Simulation summary

glassy Hf22.8Y8.3Al6.8O49.7N12.4 was studied in r²SCAN+rVV10 (remark: a learned potential made the glass), where its phonon heat capacity Cv(500 K) in the harmonic approximation equals 0.372 kJ/(kg K) and its phonon heat capacity Cv(600 K) in the harmonic approximation equals 0.385 kJ/(kg K).
Within LAK, beta-W is found to have a density of states within about 0.4 eV of the Fermi energy of 0.348 states/eV per atom.
Zn2NbZr3 (P4/mmm) was studied in r²SCAN, where its shortest Zr–Zn distance equals 2.91 Å and its shortest Zr–Nb distance equals 2.93 Å.
Within r²SCAN, InIrTiMg (F-43m) is found to have a B/G of 3.26, a speed of sound (longitudinal) of 4.66 km/s, a transverse speed of sound of 2.18 km/s, a mean acoustic wave velocity of 2.45 km/s, a ΘD of 286 K and an amorphous limit of the lattice thermal conductivity of 0.77 W/m-K.
In the lab, the interface of Si with Y2O3 shows a valence band offset of 1.6 eV (Si's edge is the higher, film, XPS) and a conduction band offset of 3.3 eV (Y2O3's edge is the higher, film, XPS). Within r²SCAN+rVV10 with HSE06 band edges, the Y2O3 (110)/Si (110) heterointerface is found to have a valence band offset Ev(Y2O3) − Ev(Si) of -3.89 eV and a conduction band offset Ec(Y2O3) − Ec(Si) of 0.676 eV.
Within PBEsol, MoPd5Si4 (P4/mmm) is found to have a B0 of 196 GPa.
C6H4N2Se (P21/c) (at 6 GPa) was studied in DD-RSH-CAM, where its calculated lowest direct band-gap energy E_dir equals 4.809 eV.
Cr2AgYO8 (I-4) was studied in r²SCAN (remark: signs depend on the cell's orientation), where its piezoelectric stress coefficient e14 equals 0.00 C/m², its piezoelectric stress coefficient e15 equals 0.03 C/m², its piezoelectric stress coefficient e31 equals 0.05 C/m² and its piezoelectric stress coefficient e36 equals 0.16 C/m².
Within CAM-B3LYP, Te2O2SeS (Pm) (-1% biaxial strain in the (001) plane) is found to have a strong optical absorption onset E_onset at 10 μm⁻¹ of 5.598 eV, a reflectance at 589 nm of 18.97 %, a 589 nm refractive index of 2.543, a k (589 nm) of 0.000, a 193 nm refractive index of 4.231 and a k (193 nm) of 1.679.
Within LDA, the (100) surface plane of AlIn2PAs2 (I-4m2) (4.2 Å film) is found to have a surface IP of 5.37 eV.
Measurements on PdTe (P63/mmc) find a formation enthalpy of -39 kJ/mol (298 K). kotulskite (PdTe) was studied in r²SCAN, where its formation energy per atom equals -0.33 eV per atom.
Within r²SCAN, K2NiF4-type ZnRb2F4 is found to have a pressure coefficient of the band gap dE_g/dP of 31.1 meV/GPa, a calculated slope of Eg versus the natural logarithm of volume of -1.44 eV, a calculated V(∂Eg^dir/∂V) of -3.60 eV and a modulus of hydrostatic compression of 46.5 GPa.